Calculated properties

formula & symmetry & system & functional & H2O adsorption energy (r2SCAN) [eV] \\
\hline
nickel beryllide (NiBe) & Pm-3m, cubic & (110) face & r2SCAN & -0.49 \\